| Formula | Space group | System | Method | Remark | Result | observed |
|---|---|---|---|---|---|---|
| Al<sub>3</sub>Co<sub>8</sub>Fe<sub>4</sub>P | Pm-3m | - | DFT-r2SCAN | - | density 7.45 g cm⁻³; energy relative to competing phases 3 meV/atom; cohesive energy E<sub>c</sub> 4.80 eV atom⁻¹; DOS at E<sub>F</sub> 0.17 per eV per atom | - |
| OsO<sub>2</sub> on a 3C-SiC(100) substrate | - | - | r²SCAN with HSE06 band edges | this method failed its lab check | Schottky barrier to the conduction band 0.65 eV; Schottky barrier to the valence band 1.57 eV | - |
| Al(110) (Fm-3m)/La<sub>2</sub>O<sub>3</sub>(01-11) (P-3m1) interface | - | - | r²SCAN+rVV10 | - | d<sub>min</sub> (film–substrate) 1.81 angstrom; interface dipole barrier 2.03 eV | - |
| CuBiOSe | P4/nmm | Va<sub>Cu</sub>, under the most favorable growth conditions for the defect | r²SCAN with HSE06 band edges | - | defect formation energy of the 0 charge state for E<sub>F</sub> at the valence band edge 0.54 eV; defect formation energy of the -1 charge state for E<sub>F</sub> at the valence band edge 0.54 eV | - |
| Cu<sub>4</sub>PtSi | C2/m | - | DFT-r2SCAN | - | interband part of Im ε(ω) at a photon energy of 0.5 eV 74; interband part of Im ε(ω) at a photon energy of 0.75 eV 48; interband part of Im ε(ω) at a photon energy of 1 eV 37; interband part of Im ε(ω) at a photon energy of 1.25 eV 26; interband part of Im ε(ω) at a photon energy of 1.5 eV 17; interband part of Im ε(ω) at a photon energy of 2 eV 12 | - |
| Y3Ir2Al9 | Immm | - | DFT-r2SCAN | - | shortest Ir–Al bond length 2.55 angstrom; d<sub>NN</sub>(Al–Al) 2.57 angstrom; shortest Y–Ir bond length 3.05 angstrom; shortest Y–Al bond length 3.09 angstrom | - |
| GdAgP4O12 | P21/c | - | DFT-r2SCAN | - | ΔE<sub>hull</sub> 0.0 meV/atom; cohesive energy E<sub>c</sub> 5.47 eV atom⁻¹; density 4.14 g cm⁻³ | - |
| Ti-ended Ti<sub>2</sub>SnC(0001)–Mg(0001) interface | - | - | r²SCAN+rVV10 | - | work of separation W<sub>sep</sub> 2.61 J m-2; effective work of adhesion min(W<sub>sep</sub>, 2γ_metal) 1.33 J m-2; contact angle θ 0 deg; vertical distance across the interface 2.62 angstrom | - |
| a-SiO<sub>2</sub>–Ga<sub>2</sub>O<sub>3</sub> (75.8 mol% SiO<sub>2</sub>, 24.2 mol% Ga<sub>2</sub>O<sub>3</sub>) | - | - | r²SCAN+rVV10 | a learned potential made the glass; the cells have voids; this method failed its lab check; its conductivities tend to be low | κ at 300 K in the Allen-Feldman model 0.650 W/(m K); coefficient of thermal diffusivity at 300 K 0.355 mm²/s | - |
| Zn<sub>2</sub>HgMg<sub>3</sub>S<sub>2</sub>Se<sub>4</sub> | P1 | - | r²SCAN+D4 | - | effective mass of electrons 0.19 mₑ | - |
| trigonal NbLiO<sub>3</sub> | - | Ta<sub>Li</sub> | DFT-HSE06 | - | luminescence band width at 300 K for capture of a hole by the defect with charge +3 0.59 eV | - |
| (102) VAgF<sub>6</sub> surface | P4<sub>2</sub>/mcm | top layer F, then F and F | DFT-r2SCAN | - | E<sub>surf</sub> 0.1 J m-2 | - |
| PtScAs | P-62m | - | DFT-r2SCAN | - | bulk resistivity times mean free path along the axis where the product is largest 170 ×10⁻¹⁶ Ω m² | - |
| YSc2P3 | P-3m1 | - | DFT-r2SCAN | - | ΔH<sub>f</sub> -1.7 eV atom⁻¹ | - |
| Ga<sub>2</sub>MgSiAs<sub>4</sub> | I-42m | H<sub>i</sub>, under the most favorable growth conditions for the defect | r²SCAN with HSE06 band edges | - | defect formation energy of the +1 charge state for E<sub>F</sub> at the valence band edge 1.05 eV; defect formation energy of the 0 charge state for E<sub>F</sub> at the valence band edge 2.49 eV; defect formation energy of the -1 charge state for E<sub>F</sub> at the valence band edge 2.82 eV | - |
| Ir<sub>2</sub>Nb<sub>5</sub>Ti | P-4m2 | - | DFT-r2SCAN | - | electron–phonon coupling constant λ 0.36; Σλ_ν/λ for the three lowest phonon branches (ν = 1–3) 11 %; T<sub>c</sub> 0.16 K; T<sub>c</sub>^aniso 0.17 K; McMillan T<sub>c</sub> 0.18 K; Tc (Allen-Dynes) 0.18 K | - |
| CaZnAsO<sub>5</sub>H | P2<sub>1</sub>2<sub>1</sub>2<sub>1</sub> | - | DFT-HSE06 | - | high-frequency dielectric constant ε<sub>∞</sub> 3.10; real part of the refractive index 1.76; n<sub>max</sub> − n<sub>min</sub> 0.026; below-bandgap Fresnel reflectance 0.076; clamped-ion polarisability 9.85 Å³ per formula unit | refractive index 1.783 (austinite, at 589 nm, greatest principal value) |
| YCu2PuO2S2 | P4mm | - | DFT-r2SCAN | - | mean Y Bader volume 13.3 Å³; mean Cu Bader volume 12.3 Å³; mean Pu Bader volume 18.2 Å³; mean O Bader volume 11.9 Å³; mean S Bader volume 21.9 Å³ | - |
| HfBaN<sub>2</sub> | P4/nmm | La<sub>Ba</sub> | r²SCAN with HSE06 band edges | further charges may be stable | (+/0) charge transition level above the VBM 2.28 eV; donor ionization energy (+/0) 0.01 eV | - |
| ordered CaSe<sub>0.8</sub>Te<sub>0.2</sub> | I4/m | - | DFT-HSE06 | - | computed smallest valence-to-conduction band gap at the same k-point 3.346 eV; hole conductivity effective mass (directional harmonic mean) 0.400 mₑ | - |
| TaCoCuGa | F-43m | - | DFT-r2SCAN | - | V/N 13 Å³ per atom | - |
| Ti(0001) (P6<sub>3</sub>/mmc)/CdZnTe<sub>2</sub>(001) (P-4m2) [zincblende (100)] interface, fit 4 | - | - | r²SCAN+rVV10 | this method failed a lab check: work of separation | work of separation W<sub>sep</sub> 2.16 J m-2 | - |
| (001) GaMnFe<sub>2</sub> surface | P4/mmm | top layer MnGa, then 2 Fe and, on the other side, top layer 2 Fe, then MnGa | DFT-r2SCAN | - | mean surface energy γ 2.00 J m-2; mean direction-averaged surface stress (tensile positive) 1.2 N/m | - |
| Ca3SbBO3 | P63/mmc | N on O's site | r²SCAN with HSE06 band edges | further charges may be stable | E<sub>ZPL</sub> (electron capture, initial charge 0) 2.31 eV; reorganisation energy λ for electron capture by a centre of charge 0 0.74 eV; avg. phonon energy (e⁻ capture at q = 0) 69 meV; HR factor S, lower limit (e⁻ capture, charge state 0) 10.8; classical electron capture barrier for charge state 0 0.82 eV; luminescence band maximum for radiative capture of an electron by the defect with charge 0 1.56 eV | - |